{"formula": "orthorhombic In3SnO6", "sg": "Cmc21", "xc": "r2SCAN meta-GGA", "net moment per formula unit [μB]": 0.00}
{"formula": "tetragonal NpOCl4", "sg": "I4/m", "xc": "r²SCAN+rVV10", "net moment per formula unit [μB]": 0.00}